Simulation summary

## V11Co in Immm
r2SCAN results
saturation magnetic polarisation Js: 0.048 T
spin polarisation at the Fermi level: -3 %

## ZnGaAlS4 in I-4, -1.2% biaxial strain in the (001) plane
r2SCAN results
electron band mass: 0.29 m_0